First-principles data

IGZO (R3m), substitutional Au on the In site, in the growth limit that most favours this defect
functional: r2SCAN with HSE06 band edges
E_form (EF at midgap): 2.21 eV

α-silver gallate (R-3m), Ga-on-Ag antisite, assuming phase equilibrium with the bulk decomposition products
functional: r2SCAN with HSE06 band edges
remark: further charges may be stable
E_form (EF at midgap): 3.50 eV

RbZn4(BO3)3 (P2/c), substitutional Si on the B site, Wyckoff position 4g (0.19, 0.15, 0.95), chemical potential limit giving the lowest defect formation energy
functional: r2SCAN with HSE06 band edges
remark: further charges may be stable
E_form (EF at midgap): 0.57 eV

antiperovskite Ca3BiN, substitutional O on the N site, in the growth limit that most favours this defect
functional: r2SCAN with HSE06 band edges
E_form (EF at midgap): -0.52 eV

BaSc2Te4 (Pnma), Te interstitial, in the growth limit that most favours this defect
functional: r2SCAN+rVV10 with HSE06 band edges
remark: further charges may be stable
E_form (EF at midgap): 1.81 eV

MgHf2O5 (Cmcm), Li on Mg's site, in the growth that favours it most
functional: r2SCAN with HSE06 band edges
E_form (EF at midgap): -0.17 eV

zinc-blende gallium(III) arsenide (F-43m), substitutional I on the As site, in the growth limit that most favours this defect
functional: r2SCAN with HSE06 band edges
E_form (EF at midgap): 2.01 eV

α-La2WO6, vacant La site, lattice site 2a (0 0.04 0), growth environment most favourable for its incorporation
functional: r2SCAN with HSE06 band edges
remark: further charges may be stable
E_form (EF at midgap): 2.15 eV

marcasite iron ditelluride (Pnnm), substitutional O on the Te site, in the growth limit that most favours this defect
functional: r2SCAN with HSE06 band edges
remark: further charges may be stable
E_form (EF at midgap): 3.19 eV

Sn2P2Se6 (P21/c), Br on Se's site, site 4e at 0.1 0.19 0.94, in the growth that favours it most
functional: r2SCAN+rVV10 with HSE06 band edges
E_form (EF at midgap): 1.04 eV

Ga2TeSe2 (I41md), H interstitial defect, in the growth limit that most favours this defect
functional: r2SCAN+rVV10 with HSE06 band edges
E_form (EF at midgap): 1.76 eV

CuScHfSe4 (Imma), F on Se's site, site 8i at 0.24 0.25 0.01, in the growth that favours it most
functional: r2SCAN with HSE06 band edges
remark: further charges may be stable
E_form (EF at midgap): 1.10 eV

Ca2MgO3 (P-3m1), Mg vacancy, in the growth that favours it most
functional: r2SCAN with HSE06 band edges
E_form (EF at midgap): 0.38 eV

pentabismuth heptaoxide nitrate (P21/c), substitutional Sn on the Bi site, 4e site (0.3, 0.56, 0.41), in equilibrium with the decomposition products of the host
functional: r2SCAN with HSE06 band edges
E_form (EF at midgap): 2.52 eV

m-hafnium dioxide, substitutional F on the O site, 4e site at (0.43, 0.17, 0.66), most favorable growth conditions for the defect
functional: r2SCAN with HSE06 band edges
E_form (EF at midgap): -1.51 eV

Cu2ZnSnSe3S (P1), substitutional Sb on the Sn site, in the growth limit that most favours this defect
functional: r2SCAN with HSE06 band edges
E_form (EF at midgap): 0.77 eV

marcasite-type ruthenium diphosphide (Pnnm), substitutional N on the P site, in the growth limit that most favours this defect
functional: r2SCAN with HSE06 band edges
remark: further charges may be stable
E_form (EF at midgap): 2.66 eV

sulvanite Cu3VS4 (P-43m), substitutional P on the S site, in the growth limit that most favours this defect
functional: r2SCAN with HSE06 band edges
E_form (EF at midgap): 0.99 eV

C10H16N2O7 (P1), vacant H site, 1a site (0.67, 0.71, 0.48), in equilibrium with the host's decomposition products
functional: r2SCAN+rVV10 with HSE06 band edges
remark: further charges may be stable
E_form (EF at midgap): 1.41 eV

ordered Mg0.125Zn0.875O (P3m1), Mg interstitial, in the growth limit that most favours this defect
functional: r2SCAN with HSE06 band edges
remark: further charges may be stable
E_form (EF at midgap): 0.87 eV

Mg2CdZn2Te5 (I-4m2), H interstitial defect, in the growth limit that most favours this defect
functional: r2SCAN+rVV10 with HSE06 band edges
E_form (EF at midgap): 1.89 eV

tetragonal scheelite BiVO4 (I41/a), interstitial Bi, in the growth that favours it most
functional: r2SCAN with HSE06 band edges
E_form (EF at midgap): 2.06 eV

K2AgAs3Se6 (P21/c), substitutional Ho on the Ag site, in the growth limit that most favours this defect
functional: r2SCAN+rVV10 with HSE06 band edges
remark: further charges may be stable
E_form (EF at midgap): 1.88 eV

calcium titanate-type magnesium aluminum oxide, substitutional Cr on the Mg site, in the growth limit that most favours this defect
functional: r2SCAN with HSE06 band edges
E_form (EF at midgap): 0.97 eV